Calculated properties

Crystal & Space group & System & Functional & Remark & Result \\
\hline
CaSn2Se3 & Immm, No. 71 & +0.75% [001]/[010] shear strain & r2SCAN+D3(BJ) & doubtful: the cell may not be fully relaxed & ⟨ε_∞⟩ 15.80 \\
BeZn2SeTe2 & P3m1, No. 156 & - & DFT (PBEsol) & doubtful & ⟨ε_∞⟩ 8.159; direction-averaged n(0) 2.856 \\